Computed values

With r2SCAN, we obtain for the 119Sn Mössbauer spectrum of Sr2Ir2In3Sn (space group #8) a Sn Mössbauer isomer shift with respect to CaSnO3 or SnO2 of 1.79 mm/s, a Sn Mössbauer ΔE_Q of -1.09 mm/s, a Sn-site V_zz of 13.0 ×10²¹ V/m² and a Sn quadrupolar asymmetry parameter η_Q of 0.24.
Calculations on a (114)-oriented surface of Rb2CoF4 (space group #139) (terminated by RbF over a half-occupied layer of F and Co) with r2SCAN+U yield an E_SS − E_V (filled surface states) of 0.10 eV and an average surface stress (f_xx + f_yy)/2 (positive in tension) of 0.1 N/m.
With r2SCAN+U, we obtain for CeScO3 (space group #62) a calculated bandgap of 1.87 eV. Experimentally, it has a band gap of 2.91 eV.
Calculations on ZnAl2TeSe3 (space group P1) (at 600 K) with r2SCAN+rVV10 yield an upper cut-off frequency enclosing 50% of the integrated spectral thermal conductivity κ(ω) for 100 nm grains of 48 cm-1 and an upper cut-off frequency enclosing 90% of the integrated spectral thermal conductivity κ(ω) for 100 nm grains of 93 cm-1.